intermetallic Mn5Ru3 [Pmmm, #47] was studied in r2SCAN, where its total spin moment per formula unit equals 10.58 μB.